First-principles data

Crystal  Space group  Functional  Computed electronic band gap [eV]
CGePbSn  P-4m2  hybrid DFT (HSE06)  0.0